Calculations on WMoO6 (No. 160) with r2SCAN yield a conventional cell volume (hexagonal axes) of 338.0 Å³ and a number of formula units Z of 3. Calculations on NaBa2IO6 (Fm-3m) with r2SCAN+rVV10 yield a conventional cell volume (40 atoms) of 570.8 Å³. Calculations on Ba3Sb2O8 (R-3m) with MACE-MPA-0 (machine-learned potential) yield a conventional cell volume (hexagonal axes, 39 atoms) of 710.7 Å³. With MACE-MPA-0+D3(BJ) (machine-learned potential), we obtain for BaSrHf2O6 (No. 44) a conventional cell volume of 283.8 Å³, a number of formula units Z of 2 and a volume per atom of 14.19 Å³. Calculations on Sc2Pt3Si2 (Pbam) with PBEsol yield a conventional cell volume of 220.6 Å³ and a number of formula units Z of 2. With r2SCAN, we obtain for ScLaAl2Si2 (No. 164) a conventional cell volume (Z = 1) of 122.4 Å³ and a volume per atom of 20.40 Å³. With r2SCAN, we obtain for SrCaSi (No. 216) a conventional cell volume (Z = 4) of 406.4 Å³. With r2SCAN, we obtain for HfTa2B2 (No. 136) a conventional cell volume of 262.8 Å³ and a number of atoms in the cell of 20. With r2SCAN, we obtain for Ti3Co2Cu3 (No. 189) a conventional cell volume (8 atoms) of 105.7 Å³. Calculations on InAlS2 (C2/c) with r2SCAN+rVV10 yield a conventional cell volume (16 atoms) of 380.3 Å³. Calculations on Cr4Ru (I4/m) with PBEsol yield a conventional cell volume (10 atoms) of 116.5 Å³. With r2SCAN, we obtain for Na3BO3 (No. 14) a conventional cell volume (Z = 4) of 333.8 Å³. With PBEsol, we obtain for α-cristobalite GeO2 a conventional cell volume (12 atoms) of 168.4 Å³. Calculations on NbSi4C5 (No. 156) with PET-MAD-S 1.6 (machine-learned potential) yield a conventional cell volume of 111.0 Å³ and a number of atoms in the cell of 10. With HSE06, we obtain for MoZn4 (No. 229) (remark: doubtful) a conventional cell volume of 225.4 Å³, a number of formula units Z of 2 and a volume per atom of 22.54 Å³. Calculations on TaSe2 (No. 12) with optB86b-vdW yield a conventional cell volume of 391.7 Å³ and a number of formula units Z of 6. Calculations on Cs2TiSe3 (No. 12) with PBE yield a conventional cell volume (24 atoms) of 980.6 Å³ and a volume per atom of 40.86 Å³. Calculations on Ni8GeSi7 (No. 146) with PBEsol yield a conventional cell volume (hexagonal axes, 48 atoms) of 544.9 Å³ and a volume per atom of 11.35 Å³. Calculations on Ni3Pt (P63/mmc) with PET-OMat-S (machine-learned potential) yield a conventional cell volume of 97.01 Å³ and a number of formula units Z of 2. Calculations on Li3Ni4Al9 (Pm-3m) with PBE yield a conventional cell volume (16 atoms) of 207.7 Å³. Calculations on monoclinic InSe (C2/m) with optB88-vdW yield a conventional cell volume of 224.3 Å³ and a number of atoms in the cell of 8. With LDA, we obtain for Ca2HgPb (No. 225) a conventional cell volume (Z = 4) of 412.2 Å³. Calculations on Hf3SSe5 (No. 8) with HSE06+D3 yield a conventional cell volume of 452.3 Å³ and a number of formula units Z of 2. Calculations on Nb5As6 (No. 193) with r2SCAN yield a conventional cell volume (22 atoms) of 415.1 Å³. With PET-OMat-S+D3(BJ) (machine-learned potential), we obtain for InGa5AlSb7 (No. 160) a conventional cell volume (hexagonal axes, Z = 3) of 1248 Å³. Calculations on Si5H3Cl (P3) with HSE06+D3 yield a conventional cell volume (9 atoms) of 149.6 Å³. Calculations on Ba2Rh3Pt (No. 166) with r2SCAN+rVV10 yield a conventional cell volume (hexagonal axes, Z = 3) of 361.8 Å³. Calculations on Ti2Ru3Sn (No. 164) with PET-OMat-S (machine-learned potential) yield a conventional cell volume of 91.79 Å³ and a number of formula units Z of 1. With LDA, we obtain for ScHf2N (No. 65) a conventional cell volume (Z = 2) of 134.0 Å³. Calculations on LiCu (Pm-3m) with r2SCAN yield a conventional cell volume (2 atoms) of 24.72 Å³. With r2SCAN, we obtain for SrMgAl2Ge2 (No. 164) a conventional cell volume (Z = 1) of 129.7 Å³. Calculations on AuAg (No. 187) with PET-OMat-S (machine-learned potential) yield a conventional cell volume (2 atoms) of 35.74 Å³.